Formula, Space group, Method, Remark, Result
ZrCo4Cd, F-43m, r²SCAN, -, energy relative to the most stable decomposition products 50 meV atom⁻¹; electronic DOS g(EF) 1.13 per eV per atom
W3Mo3Ge2Si10, Cmmm, r²SCAN, -, energy relative to the most stable decomposition products 27 meV atom⁻¹; electronic DOS g(EF) 0.07 per eV per atom
KNaSr4Ti4Ta2N12, P4/nmm, r²SCAN, -, energy relative to the most stable decomposition products 39 meV atom⁻¹
Ti3Au4N2, P-3m1, r²SCAN, with spin-orbit coupling, energy relative to the most stable decomposition products 53 meV atom⁻¹
TiNb3, R-3m, r²SCAN, -, energy relative to the most stable decomposition products 24 meV atom⁻¹; electronic DOS g(EF) 1.35 per eV per atom
Hf2TaPt6, Cmcm, r²SCAN, with spin-orbit coupling, energy relative to the most stable decomposition products 46 meV atom⁻¹
Ca2Cd15Al2Si6O32, P-1, r²SCAN, -, energy relative to the most stable decomposition products 44 meV atom⁻¹
Co3MoN4, P-43m, r²SCAN, -, energy relative to the most stable decomposition products 85 meV atom⁻¹; electronic DOS g(EF) 0.07 per eV per atom
Re2N, P63/mmc, rev-vdW-DF2, with spin-orbit coupling, energy relative to the most stable decomposition products 42 meV atom⁻¹
Ga8BiAs7, F-43m, r²SCAN+rVV10, with spin-orbit coupling, energy relative to the most stable decomposition products 41 meV atom⁻¹
SbAsTe3, C2/m, r²SCAN+rVV10, -, energy relative to the most stable decomposition products -2 meV atom⁻¹
MgTe, P-3m1, r²SCAN+rVV10, -, energy relative to the most stable decomposition products 426 meV atom⁻¹
V3Ni10Cu5Pb2, Amm2, r²SCAN, -, energy relative to the most stable decomposition products 18 meV atom⁻¹; E_coh per atom 4.40 eV per atom; electronic DOS g(EF) 0.44 per eV per atom